Simulation summary

We ran r²SCAN+rVV10 on the Pm-3m RuAl (110)/P-3m1 SrMg2As2 (0001) interface, coincidence cell 3 and found that its minimum distance across the interface d_min is 2.55 Å and its interface dipole is 1.83 eV.

When a R-3m RbYS2 (10-14)/P212121 Ag2SiO3 (011) heterostructure is calculated with r²SCAN+rVV10 with HSE06 band edges, the band offset VBM(RbYS2) − VBM(Ag2SiO3) is 0.213 eV and the band offset CBM(RbYS2) − CBM(Ag2SiO3) is 1.41 eV.

We ran DFT-r2SCAN on hexagonal Zr3Ir2Sn3 (P-62m) and found that its bulk modulus is 138 GPa.

When a neutral missing Lu atom in rhombohedral Lu6IrO12 (R-3) (Lu-rich) is calculated with DFT-r2SCAN, the defect formation energy without geometry optimisation is 14.69 eV and the total magnetic moment change ΔM is 1 μB.

When the P63/mmc Mg (10-10)/P-1 Fe3Al2Si3 (001) interface is calculated with r²SCAN+rVV10, the minimum distance across the interface d_min is 2.53 Å and the interface dipole is -0.878 eV.

We ran DFT-HSE06 on tetragonal Na2LiOCl (P4/mmm) and found that its calculated minimum direct energy gap is 4.58 eV and its calculated band gap with SOC is 4.55 eV.

When L12-ordered CrPt3 (-1.5% biaxial strain in the (001) plane) is calculated with PET-OMat-S (machine-learned potential), the lowest Γ-point phonon frequency excluding acoustic modes (imaginary reported as negative) is 109.1 cm-1.

We ran HSE06 + SOC on free carriers (electrons) in trigonal WMo2Te6 (P3m1) and found that its absolute Seebeck coefficient S(T = 300 K) at doping level N = 1e+18 cm⁻³ is -576 μV/K, its absolute Seebeck coefficient S(T = 300 K) at doping level N = 1e+19 cm⁻³ is -380 μV/K, its absolute Seebeck coefficient S(T = 300 K) at doping level N = 1e+20 cm⁻³ is -199 μV/K and its absolute Seebeck coefficient S(T = 300 K) at doping level N = 1e+21 cm⁻³ is -63 μV/K.